| Compound | Symmetry | Functional | Remark | Result |
|---|---|---|---|---|
| SnGe3Te4 | Cm | LDA | - | unit cell volume (16 atoms) 440.0 Å³; volume per atom 27.50 Å³ |
| Mn3Pt | Pm-3m | LAK | not the ground state; doubtful | unit cell volume 64.24 Å³; number of formula units Z 1 |